Computed values

compound	space group	case	theory	atomic volume [Å^3/atom]
MgInGaTe4	I-4, tetragonal	-	PBEsol	33
Na4BaAs2	R-3m	+3% biaxial strain in the (10-10) plane	r²SCAN	28